Co1 Ge2 Y1 (space group #63) was studied in DFT (r2SCAN), where its volume of the unit cell equals 280.2 Å³ and its number of atoms in the cell equals 16.
Dy3 Fe1 Ga1 Se7 (space group #173) was studied in DFT (r2SCAN), where its volume of the unit cell equals 560.4 Å³ and its number of formula units Z equals 2.
Within DFT (r2SCAN), Cl2 Sr1 (space group #136) is found to have a volume of the unit cell of 201.5 Å³, a number of atoms in the cell of 6 and a volume per atom of 33.58 Å³.
B2 Rb2 Se7 (space group #15) was studied in DFT (r2SCAN), where its volume of the unit cell equals 1272 Å³ and its number of atoms in the cell equals 44.